Simulation summary

- HfNiGa (#107): MACE-MPA-0 (machine-learned potential) cell volume V (6 atoms) 93.07 Å³